Calculated properties

r²SCAN with HSE06 band edges run on Zr2WO12P2 (Pbcn), O_i defect finished: zero-phonon energy for hole capture at a centre of charge -1 = 2.66 eV, classical activation energy for non-radiative capture of a hole by the defect with charge -1 = 0.04 eV
DD-RSH-CAM run on ordered PbZr0.5Ti0.5O3 (R3m), Ru_i defect (remark: further charges may be stable) finished: zero-phonon energy for hole capture at a centre of charge +1 = 2.58 eV, dFC (hole capture, initial charge state +1) = 0.65 eV, ⟨ħω⟩ (h⁺ capture, initial q = +1) = 50 meV, lower bound on the Huang–Rhys factor S for hole capture in charge state +1 = 13.0, classical activation energy for non-radiative capture of a hole by the defect with charge +1 = 1.42 eV, photoluminescence peak energy for radiative recombination of a valence-band hole with the defect in charge state +1 = 1.93 eV
r²SCAN with HSE06 band edges run on Zr3GeO8 (I-42m), Sb_Ge defect finished: zero-phonon energy for hole capture at a centre of charge -1 = 3.80 eV, dFC (hole capture, initial charge state -1) = 1.06 eV, ⟨ħω⟩ (h⁺ capture, initial q = -1) = 68 meV, lower bound on the Huang–Rhys factor S for hole capture in charge state -1 = 15.5, classical activation energy for non-radiative capture of a hole by the defect with charge -1 = 1.78 eV, photoluminescence peak energy for radiative recombination of a valence-band hole with the defect in charge state -1 = 2.74 eV
r²SCAN with HSE06 band edges run on triclinic W2La2O9, La_i defect finished: zero-phonon energy for hole capture at a centre of charge +2 = 3.47 eV, dFC (hole capture, initial charge state +2) = 0.63 eV, ⟨ħω⟩ (h⁺ capture, initial q = +2) = 76 meV, lower bound on the Huang–Rhys factor S for hole capture in charge state +2 = 8.3, classical activation energy for non-radiative capture of a hole by the defect with charge +2 = 3.19 eV, photoluminescence peak energy for radiative recombination of a valence-band hole with the defect in charge state +2 = 2.84 eV
r²SCAN with HSE06 band edges run on ThRb2F6 (P-62m), Y_Th defect (remark: further charges may be stable) finished: ZPL energy for electron capture by the 0 charge state = 5.79 eV, dFC (electron capture, initial charge state 0) = 2.65 eV, ⟨ħω⟩ (e⁻ capture, initial q = 0) = 47 meV, HR factor S, lower limit (e⁻ capture, charge state 0) = 56.0, classical electron capture barrier for charge state 0 = 0.93 eV, luminescence band maximum for radiative capture of an electron by the defect with charge 0 = 3.15 eV
DFT-HSE06 run on wurtzite GaN (P63mc), Sr on Ga's site finished: ZPL energy for electron capture by the 0 charge state = 2.24 eV, dFC (electron capture, initial charge state 0) = 0.65 eV, ⟨ħω⟩ (e⁻ capture, initial q = 0) = 54 meV, HR factor S, lower limit (e⁻ capture, charge state 0) = 12.0, classical electron capture barrier for charge state 0 = 0.98 eV, luminescence band maximum for radiative capture of an electron by the defect with charge 0 = 1.59 eV
r²SCAN with HSE06 band edges run on CuMg2GaSe4 (I-42m), Mg on Ga's site (remark: further charges may be stable) finished: ZPL energy for electron capture by the 0 charge state = 1.70 eV, dFC (electron capture, initial charge state 0) = 0.10 eV, luminescence band maximum for radiative capture of an electron by the defect with charge 0 = 1.60 eV, full width at half maximum of the emission band at room temperature for electron capture at charge 0 = 0.17 eV
r²SCAN with HSE06 band edges run on LaLuO3 (Pnma), interstitial Lu finished: zero-phonon energy for hole capture at a centre of charge +2 = 4.48 eV, dFC (hole capture, initial charge state +2) = 0.99 eV, ⟨ħω⟩ (h⁺ capture, initial q = +2) = 47 meV, classical activation energy for non-radiative capture of a hole by the defect with charge +2 = 3.09 eV, photoluminescence peak energy for radiative recombination of a valence-band hole with the defect in charge state +2 = 3.49 eV, photoluminescence linewidth at room temperature for recombination of a valence-band hole with the defect in charge state +2 = 0.60 eV
r²SCAN with HSE06 band edges run on LiTa3O8 (C2/c), O vacancy, site 8f at 0.15 0.05 0.06 (remark: further charges may be stable) finished: zero-phonon energy for hole capture at a centre of charge +1 = 3.76 eV, dFC (hole capture, initial charge state +1) = 1.41 eV, ⟨ħω⟩ (h⁺ capture, initial q = +1) = 59 meV, lower bound on the Huang–Rhys factor S for hole capture in charge state +1 = 24.1, classical activation energy for non-radiative capture of a hole by the defect with charge +1 = 0.97 eV, photoluminescence peak energy for radiative recombination of a valence-band hole with the defect in charge state +1 = 2.34 eV
r²SCAN with HSE06 band edges run on TaCoSr2O6 (Fm-3m), V_O defect (remark: further charges may be stable) finished: ZPL energy for electron capture by the +2 charge state = 2.11 eV, dFC (electron capture, initial charge state +2) = 0.65 eV, ⟨ħω⟩ (e⁻ capture, initial q = +2) = 73 meV, HR factor S, lower limit (e⁻ capture, charge state +2) = 8.8, classical electron capture barrier for charge state +2 = 0.82 eV, luminescence band maximum for radiative capture of an electron by the defect with charge +2 = 1.46 eV
DFT-HSE06 run on Li8TaNb7O24 (R3), Mg on Li's site, site 9b at 0.17 0.83 0.33 (remark: further charges may be stable) finished: zero-phonon energy for hole capture at a centre of charge 0 = 4.52 eV, dFC (hole capture, initial charge state 0) = 0.65 eV, ⟨ħω⟩ (h⁺ capture, initial q = 0) = 87 meV, lower bound on the Huang–Rhys factor S for hole capture in charge state 0 = 7.5, classical activation energy for non-radiative capture of a hole by the defect with charge 0 = 5.69 eV, photoluminescence peak energy for radiative recombination of a valence-band hole with the defect in charge state 0 = 3.86 eV
r²SCAN with HSE06 band edges run on wolframite-type ScNbO4 (P2/c), interstitial H (remark: further charges may be stable) finished: zero-phonon energy for hole capture at a centre of charge 0 = 4.36 eV, dFC (hole capture, initial charge state 0) = 0.88 eV, ⟨ħω⟩ (h⁺ capture, initial q = 0) = 84 meV, lower bound on the Huang–Rhys factor S for hole capture in charge state 0 = 10.5, classical activation energy for non-radiative capture of a hole by the defect with charge 0 = 3.45 eV, photoluminescence peak energy for radiative recombination of a valence-band hole with the defect in charge state 0 = 3.48 eV